Crystal, Space group, Case, Method, Remark, Result
rhombohedral BaRb₃Cs₃I₈, No. 166, -, r2SCAN+rVV10, -, mean Bader basin volume (Cs) 41.7 Å³; mean Bader basin volume (Rb) 31.0 Å³; mean Bader basin volume (Ba) 29.6 Å³; mean Bader basin volume (I) 62.2 Å³
LiBaAs, P-6m2, Ge on As's site, r2SCAN+rVV10 with HSE06 band edges, -, zero phonon line (hole capture at charge -1) 0.65 eV; relaxation energy (hole capture at charge -1) 0.21 eV; mean phonon energy (hole capture at charge -1) 23 meV; lower bound on the Huang Rhys factor (hole capture at charge -1) 9.1; classical barrier to nonradiative capture (hole capture at charge -1) 0.22 eV; emission peak if radiative (hole capture at charge -1) 0.43 eV
orthorhombic IrMgLa, No. 62, -, r2SCAN, -, "electrons per atom (filled shells, La 5d) 2.4; band centre from the Fermi level (filled shells, La 5d) -2.50 eV; electrons per atom (filled shells, La 4f) 0.2; band centre from the Fermi level (filled shells, La 4f) -1.85 eV; electrons per atom (filled shells, Ir 5d) 8.3; band centre from the Fermi level (filled shells, Ir 5d) -2.32 eV"
orthorhombic Pt₅Pd, No. 65, -, r2SCAN, -, states at Fermi level with spin-orbit coupling 1.16 per eV per atom
Y2ZrScP2, Immm, -0.8% biaxial strain in the (001) plane, PBEsol, -, lowest optical phonon at the zone centre (negative if imaginary) 123.9 cm⁻¹
cubic PbCo₁₆Ti₇Ge₈, No. 225, -, r2SCAN, -, shear modulus 84 GPa; Young's modulus 219 GPa
tetragonal Sn₃AgRh₄Sr₂, No. 115, -, r2SCAN, -, nearest neighbours (Rh–Sn) 2.60 Å; nearest neighbours (Rh–Ag) 2.68 Å; nearest neighbours (Sr–Rh) 3.39 Å
triclinic V₃Ti₂Cr₃Li₄O₁₆, No. 1, -, r2SCAN+U, -, magnetic moment 0.00 μB/atom
monoclinic V₂CoO₆, No. 15, -, r2SCAN+U, -, field gradient Vzz (Co) 7.69 ×10²¹ V/m²; field gradient's asymmetry (Co) 0.83; quadrupole coupling size (Co) 78.1 MHz; highest NQR line (Co) 15.5 MHz; field gradient Vzz (V) -3.84 ×10²¹ V/m²; field gradient's asymmetry (V) 0.31
orthorhombic Sc₂YS₄, No. 65, -, r2SCAN, -, shear modulus 52 GPa; Young's modulus 125 GPa
orthorhombic VW₃CN, No. 44, "under biaxial strain of +3% in the (010) plane, other dimensions fixed", PET-MAD-S 1.6 (machine-learned potential), -, "energy relative to the unstrained cell 43.06 meV/atom; mean in-plane stress, positive in tension 17.91 GPa"
rhombohedral ZrBaO₃, No. 167, "substitutional K impurity at the Ba site, under the most favorable growth conditions for the defect", r2SCAN with HSE06 band edges, further charges may be stable, formation energy with Fermi level at valence band top (charge -1) 1.66 eV
rhombohedral YRb₂IO₆, No. 166, -, r2SCAN, -, mean Bader basin volume (Rb) 23.9 Å³; mean Bader basin volume (Y) 12.9 Å³; mean Bader basin volume (I) 8.4 Å³; mean Bader basin volume (O) 15.4 Å³
tetragonal PmCeO₂Te, No. 107, -, r2SCAN, -, formation energy -3.21 eV/atom
Sr2MgIn3Ga4, P-4m2, -, r2SCAN, -, permittivity at 633 nm (ε1) 3.9; permittivity at 633 nm (ε2) 29
tetragonal Pt₈Rh, No. 139, uniaxial strain ∥ [001]: -1.5%, r2SCAN, -, volume 15.1 Å³/atom
hexagonal AlV₃, No. 194, -, PBEsol+DMFT, -, largest lasting moment of a d shell in the paramagnet 0.424 μB; largest instantaneous moment of a d shell 1.929 μB; mass enhancement of the quasiparticles 1.443
rhombohedral Ca₈AsP₃I₄, No. 166, "substitutional Mn impurity at the Ca site, Wyckoff position 18h (0.16, 0.84, 0.6)", DD-RSH-CAM, -, transition level above valence band (+1/0) 0.08 eV; transition level below conduction band (+1/0) 2.67 eV
monoclinic CrFrP₂S₇, No. 5, -, r2SCAN+rVV10, -, Neel temperature 8.5 K; mean field temperature 24 K; Curie Weiss temperature -31 K; magnon bandwidth 4.7 meV; fastest magnon speed 3.4 km/s
tetragonal GaPtRhZr, No. 119, -, r2SCAN, -, states at the Fermi level 0.14 per eV per atom
orthorhombic HgAgSr₂, No. 38, -, r2SCAN, -, field gradient Vzz (Ag) 5.38 ×10²¹ V/m²; field gradient's asymmetry (Ag) 0.68
tetragonal Al₃Ti₂, No. 83, -, r2SCAN, -, interband ε2 (3 eV) 13; interband ε2 (5 eV) 11
tetragonal Pt₂RhTa, No. 123, -, r2SCAN, -, resistivity at 300 K 12.4 μΩ cm
cubic TaHfC₂, No. 227, -, r2SCAN, -, volume 11.7 Å³/atom
rhombohedral Co₁₁Tc₄Ge₅, No. 166, -, r2SCAN, -, formation energy 0.02 eV/atom
I4/mmm Sr3Ti2O7(001) on P63/mmc WSe2(0001), -, -, r2SCAN+rVV10, -, work of separation 0.42 J/m²; shortest distance across 3.29 Å; interface dipole -0.42 eV
monoclinic TbNd₂Tl₃Te₆, No. 12, -, r2SCAN+rVV10, -, hole mass (normal to the ab plane) 0.18 m_e; hole mass (along b) 0.25 m_e; hole mass (along a) 0.25 m_e
β-Ga2O3, C2/m, "As on Ga's site, site 4i at 0.34 0 0.19", r2SCAN with HSE06 band edges, further charges may be stable, zero phonon line (hole capture at charge 0) 2.70 eV; relaxation energy (hole capture at charge 0) 1.08 eV; mean phonon energy (hole capture at charge 0) 67 meV; lower bound on the Huang Rhys factor (hole capture at charge 0) 16.1; classical barrier to nonradiative capture (hole capture at charge 0) 0.61 eV; emission peak if radiative (hole capture at charge 0) 1.63 eV
monoclinic Ir₂TiHfSb₂, No. 6, -, r2SCAN shifted to the HSE06 gap, -, refractive index at long wavelengths 3.70; electronic permittivity 13.7; refractive index at 589 nm 4.34; birefringence at long wavelengths 0.009; birefringence at 589 nm 0.030; onset of direct absorption at 1 per μm 2.38 eV
PdAuAl2, Fm-3m, -, EAM (force field), -, volume 16.8 Å³/atom
cubic AuCuSb, No. 216, -, r2SCAN, -, colour CIELAB (L*) 87; colour CIELAB (a*) -7; colour CIELAB (b*) -5; colour CIELAB (C*) 9
La2Ag2Au, Amm2, -, r2SCAN, -, interband ε2 (3 eV) 7.1; interband ε2 (5 eV) 6.6